First-principles data

Compound & Method & Remark & Result \\
\hline
bilayer with PtTeSe on top of WSe2 & r2SCAN+rVV10 & - & interlayer adhesion energy 16.23 meV Å⁻²; interlayer distance 3.479 Å; interfacial dipole 0.15 eV \\
bilayer with Mo0.75W0.25Se2 on top of PtSe2 & r2SCAN+rVV10 & - & interlayer adhesion energy 15.89 meV Å⁻²; interlayer distance 3.495 Å; interfacial dipole -0.047 eV \\
bilayer with MoTeS on top of Mo0.25W0.75Te2 & r2SCAN+rVV10 & unreliable, as it has next to no gap & interlayer adhesion energy 18.1 meV Å⁻²; interlayer distance 3.56 Å; interfacial dipole 0.226 eV \\
bilayer with PbI2 on top of BiTeCl & r2SCAN+rVV10 & - & interlayer adhesion energy 8.27 meV Å⁻²; interlayer distance 3.491 Å \\
ZrSSe on PtTe2 & r2SCAN+rVV10 & unreliable, as it has next to no gap & interlayer adhesion energy 14.94 meV Å⁻²; interlayer distance 3.515 Å; interfacial dipole 0.399 eV \\
bilayer with MgAl2S4 on top of PdSe2 & r2SCAN+rVV10 & - & interlayer adhesion energy 12.5 meV Å⁻²; interlayer distance 3.37 Å; interfacial dipole -0.119 eV \\
bilayer with WSeS on top of PtSTe & r2SCAN+rVV10 & - & interlayer adhesion energy 16.15 meV Å⁻²; interlayer distance 3.588 Å; interfacial dipole 0.115 eV \\
bilayer with HfNI on top of ZrNBr & r2SCAN+rVV10 & - & interlayer adhesion energy 14.53 meV Å⁻²; interlayer distance 3.671 Å; interfacial dipole 0.012 eV \\
PtS2 on PbI2 & r2SCAN+rVV10 & - & interlayer adhesion energy 10.7 meV Å⁻²; interlayer distance 3.56 Å \\
bilayer with HfS3 on top of BiITe & r2SCAN+rVV10 & - & interlayer adhesion energy 13.90 meV Å⁻²; interlayer distance 3.538 Å \\
bilayer with ZrS3 on top of PtTeSe & r2SCAN+rVV10 & - & interlayer adhesion energy 16.00 meV Å⁻²; interlayer distance 3.338 Å; interfacial dipole -0.108 eV \\
bilayer with MoTe2 on top of HfS2 & r2SCAN+rVV10 & - & interlayer adhesion energy 15.7 meV Å⁻²; interlayer distance 3.59 Å; interfacial dipole -0.157 eV \\